crystal, space group, functional, result
Cu₃MgCa₂As₄, P4̄m2, r²SCAN, unscreened Drude plasma frequency ħω_p 4.54 eV; smallest principal value of unscreened ħω_p 0.50 eV; lowest volume plasmon energy Ep 14.83 eV; solar absorptivity of the opaque material 53 %; daylight transmittance of a 10 nm film 36 %; width of the energy range where the principal components of Re ε differ in sign 1.10 eV
CuRu₂Lu₃, P4/mmm, r²SCAN, unscreened Drude plasma frequency ħω_p 4.97 eV; smallest principal value of unscreened ħω_p 4.43 eV; lowest volume plasmon energy Ep 12.35 eV; localized surface plasmon resonance quality factor −ε1/ε2 at 633 nm 0.01; solar absorptivity of the opaque material 41 %; daylight transmittance of a 10 nm film 30 %
La3YAu2, Pmc21, r²SCAN, unscreened Drude plasma frequency ħω_p 2.58 eV; smallest principal value of unscreened ħω_p 1.93 eV; lowest volume plasmon energy Ep 11.23 eV; localized surface plasmon resonance quality factor −ε1/ε2 at 633 nm 0.32; solar absorptivity of the opaque material 40 %; daylight transmittance of a 10 nm film 25 %
Ga₃CuCa₃Ge₂, P6̄2m, r²SCAN, unscreened Drude plasma frequency ħω_p 3.40 eV; smallest principal value of unscreened ħω_p 3.21 eV; lowest volume plasmon energy Ep 13.50 eV; solar absorptivity of the opaque material 42 %; daylight transmittance of a 10 nm film 15 %; width of the energy range where the principal components of Re ε differ in sign 0.04 eV
SnIn₄BiSe₈, R3m, r²SCAN+rVV10, unscreened Drude plasma frequency ħω_p 2.41 eV; smallest principal value of unscreened ħω_p 2.18 eV; lowest volume plasmon energy Ep 14.78 eV; solar absorptivity of the opaque material 70 %; daylight transmittance of a 10 nm film 59 %; width of the energy range where the principal components of Re ε differ in sign 0.00 eV
Mg₄Y, I4/m, r²SCAN, unscreened Drude plasma frequency ħω_p 4.04 eV; smallest principal value of unscreened ħω_p 3.85 eV; lowest volume plasmon energy Ep 11.10 eV; localized surface plasmon resonance quality factor −ε1/ε2 at 633 nm 0.36; solar absorptivity of the opaque material 31 %; daylight transmittance of a 10 nm film 23 %
NiYSiN, P4/nmm, r²SCAN, unscreened Drude plasma frequency ħω_p 3.63 eV; smallest principal value of unscreened ħω_p 2.97 eV; lowest volume plasmon energy Ep 16.92 eV; solar absorptivity of the opaque material 59 %; daylight transmittance of a 10 nm film 56 %; width of the energy range where the principal components of Re ε differ in sign 0.00 eV
In₅Pd₆Sc, Cmmm, r²SCAN, unscreened Drude plasma frequency ħω_p 5.34 eV; smallest principal value of unscreened ħω_p 4.86 eV; lowest volume plasmon energy Ep 11.87 eV; localized surface plasmon resonance quality factor −ε1/ε2 at 633 nm 0.29; solar absorptivity of the opaque material 36 %; daylight transmittance of a 10 nm film 32 %
α-UB₂C, -, r²SCAN, unscreened Drude plasma frequency ħω_p 2.72 eV; smallest principal value of unscreened ħω_p 1.68 eV; lowest volume plasmon energy Ep 18.44 eV; solar absorptivity of the opaque material 49 %; daylight transmittance of a 10 nm film 28 %; width of the energy range where the principal components of Re ε differ in sign 0.00 eV
Pd₉Mg₂La, P4/mmm, r²SCAN, unscreened Drude plasma frequency ħω_p 4.04 eV; smallest principal value of unscreened ħω_p 3.81 eV; lowest volume plasmon energy Ep 8.78 eV; solar absorptivity of the opaque material 43 %; daylight transmittance of a 10 nm film 24 %; width of the energy range where the principal components of Re ε differ in sign 0.00 eV
AuPd₃Mg, C2/c, r²SCAN, unscreened Drude plasma frequency ħω_p 4.71 eV; smallest principal value of unscreened ħω_p 3.75 eV; localized surface plasmon resonance quality factor −ε1/ε2 at 633 nm 0.38; solar absorptivity of the opaque material 37 %; daylight transmittance of a 10 nm film 26 %; width of the energy range where the principal components of Re ε differ in sign 0.00 eV
Al₃AuMg₃Si₂, P6̄2m, r²SCAN, unscreened Drude plasma frequency ħω_p 3.64 eV; smallest principal value of unscreened ħω_p 3.49 eV; lowest volume plasmon energy Ep 15.73 eV; solar absorptivity of the opaque material 43 %; daylight transmittance of a 10 nm film 12 %; width of the energy range where the principal components of Re ε differ in sign 0.00 eV
WRe3Be8, P3m1, r²SCAN, unscreened Drude plasma frequency ħω_p 5.09 eV; smallest principal value of unscreened ħω_p 4.63 eV; lowest volume plasmon energy Ep 8.96 eV; solar absorptivity of the opaque material 39 %; daylight transmittance of a 10 nm film 19 %; width of the energy range where the principal components of Re ε differ in sign 0.00 eV
SrLaPt2Ga2, P-3m1, r²SCAN, unscreened Drude plasma frequency ħω_p 4.66 eV; smallest principal value of unscreened ħω_p 3.49 eV; lowest volume plasmon energy Ep 12.28 eV; localized surface plasmon resonance quality factor −ε1/ε2 at 633 nm 0.88; solar absorptivity of the opaque material 38 %; daylight transmittance of a 10 nm film 49 %
IrLaRa₂O₆, Fm3̄m, r²SCAN, unscreened Drude plasma frequency ħω_p 1.60 eV; lowest volume plasmon energy Ep 0.90 eV; above-plasmon transparency window width 1.19 eV; solar absorptivity of the opaque material 80 %; daylight transmittance of a 10 nm film 80 %; mean interband ε″ (800–2500 nm) 0.20
Ir2InGa, P4/mmm, r²SCAN, unscreened Drude plasma frequency ħω_p 6.33 eV; smallest principal value of unscreened ħω_p 5.90 eV; lowest volume plasmon energy Ep 18.28 eV; solar absorptivity of the opaque material 43 %; daylight transmittance of a 10 nm film 35 %; width of the energy range where the principal components of Re ε differ in sign 0.00 eV
Ir₃Ta₂Ti, Cmmm, r²SCAN, unscreened Drude plasma frequency ħω_p 5.71 eV; smallest principal value of unscreened ħω_p 4.55 eV; lowest volume plasmon energy Ep 14.27 eV; solar absorptivity of the opaque material 42 %; daylight transmittance of a 10 nm film 18 %; width of the energy range where the principal components of Re ε differ in sign 0.00 eV
CoNdSi₃, I4mm, r²SCAN, unscreened Drude plasma frequency ħω_p 4.00 eV; smallest principal value of unscreened ħω_p 3.32 eV; lowest volume plasmon energy Ep 17.08 eV; solar absorptivity of the opaque material 43 %; daylight transmittance of a 10 nm film 18 %; width of the energy range where the principal components of Re ε differ in sign 0.00 eV
Zn₂PdZr₃, P4mm, r²SCAN, unscreened Drude plasma frequency ħω_p 3.02 eV; smallest principal value of unscreened ħω_p 2.14 eV; lowest volume plasmon energy Ep 14.43 eV; solar absorptivity of the opaque material 43 %; daylight transmittance of a 10 nm film 19 %; width of the energy range where the principal components of Re ε differ in sign 0.00 eV
Au₃AgMg₄, R3̄m, r²SCAN, unscreened Drude plasma frequency ħω_p 8.04 eV; smallest principal value of unscreened ħω_p 7.75 eV; lowest volume plasmon energy Ep 7.78 eV; localized surface plasmon resonance quality factor −ε1/ε2 at 633 nm 2.0; solar absorptivity of the opaque material 15 %; daylight transmittance of a 10 nm film 24 %
Al₁₂Cu₅Ca₂, R3̄m, r²SCAN, unscreened Drude plasma frequency ħω_p 4.34 eV; smallest principal value of unscreened ħω_p 3.62 eV; lowest volume plasmon energy Ep 14.79 eV; localized surface plasmon resonance quality factor −ε1/ε2 at 633 nm 0.55; solar absorptivity of the opaque material 27 %; daylight transmittance of a 10 nm film 13 %
Zn₂Rh₄ZrMg, P4/mmm, r²SCAN, unscreened Drude plasma frequency ħω_p 4.79 eV; lowest volume plasmon energy Ep 14.30 eV; solar absorptivity of the opaque material 43 %; daylight transmittance of a 10 nm film 22 %; width of the energy range where the principal components of Re ε differ in sign 0.00 eV; mean interband ε″ (800–2500 nm) 28
K3Zn4F12, Im-3m, r²SCAN, unscreened Drude plasma frequency ħω_p 1.94 eV; lowest volume plasmon energy Ep 1.41 eV; above-plasmon transparency window width 7.01 eV; solar absorptivity of the opaque material 76 %; daylight transmittance of a 10 nm film 97 %; mean interband ε″ (800–2500 nm) 0.26
AuPd₂Sc, P4/mmm, r²SCAN, unscreened Drude plasma frequency ħω_p 2.84 eV; lowest volume plasmon energy Ep 10.79 eV; solar absorptivity of the opaque material 42 %; daylight transmittance of a 10 nm film 11 %; width of the energy range where the principal components of Re ε differ in sign 0.00 eV; mean interband ε″ (800–2500 nm) 20
MgScLaGe₂, I4̄m2, r²SCAN, unscreened Drude plasma frequency ħω_p 2.71 eV; smallest principal value of unscreened ħω_p 2.26 eV; lowest volume plasmon energy Ep 13.94 eV; solar absorptivity of the opaque material 50 %; daylight transmittance of a 10 nm film 29 %; width of the energy range where the principal components of Re ε differ in sign 0.04 eV
Al₂CoMn, I4/mmm, r²SCAN, unscreened Drude plasma frequency ħω_p 3.08 eV; smallest principal value of unscreened ħω_p 2.45 eV; lowest volume plasmon energy Ep 18.69 eV; solar absorptivity of the opaque material 46 %; daylight transmittance of a 10 nm film 20 %; width of the energy range where the principal components of Re ε differ in sign 0.00 eV
TaHf₄C₅, R3̄m, r²SCAN, unscreened Drude plasma frequency ħω_p 4.54 eV; smallest principal value of unscreened ħω_p 4.23 eV; lowest volume plasmon energy Ep 21.97 eV; solar absorptivity of the opaque material 53 %; daylight transmittance of a 10 nm film 34 %; width of the energy range where the principal components of Re ε differ in sign 0.00 eV
Ru₂VSc, P4/mmm, r²SCAN, unscreened Drude plasma frequency ħω_p 3.85 eV; smallest principal value of unscreened ħω_p 3.39 eV; lowest volume plasmon energy Ep 10.86 eV; solar absorptivity of the opaque material 40 %; daylight transmittance of a 10 nm film 9 %; width of the energy range where the principal components of Re ε differ in sign 0.00 eV
Ni₂BiTe₃, P3̄m1, r²SCAN+rVV10, unscreened Drude plasma frequency ħω_p 4.23 eV; smallest principal value of unscreened ħω_p 3.39 eV; lowest volume plasmon energy Ep 17.50 eV; localized surface plasmon resonance quality factor −ε1/ε2 at 633 nm 0.40; solar absorptivity of the opaque material 34 %; daylight transmittance of a 10 nm film 24 %
Nb5W, Cmmm, r²SCAN, unscreened Drude plasma frequency ħω_p 7.69 eV; smallest principal value of unscreened ħω_p 7.26 eV; lowest volume plasmon energy Ep 11.43 eV; localized surface plasmon resonance quality factor −ε1/ε2 at 633 nm 0.10; solar absorptivity of the opaque material 31 %; daylight transmittance of a 10 nm film 20 %
AuAg₄Pd₅, P4/mmm, r²SCAN, unscreened Drude plasma frequency ħω_p 6.71 eV; smallest principal value of unscreened ħω_p 6.10 eV; lowest volume plasmon energy Ep 22.43 eV; localized surface plasmon resonance quality factor −ε1/ε2 at 633 nm 0.45; solar absorptivity of the opaque material 35 %; daylight transmittance of a 10 nm film 32 %
Pd₂CaBaAs₂, P3̄m1, r²SCAN, unscreened Drude plasma frequency ħω_p 4.60 eV; smallest principal value of unscreened ħω_p 1.71 eV; lowest volume plasmon energy Ep 3.25 eV; above-plasmon transparency window width 0.00 eV; solar absorptivity of the opaque material 50 %; daylight transmittance of a 10 nm film 52 %